compound & space group & theory & theoretical VBM–CBM gap [eV] \\
\hline
AlCu₄Sc₅ & P4/mmm & HISS & 0.0 \\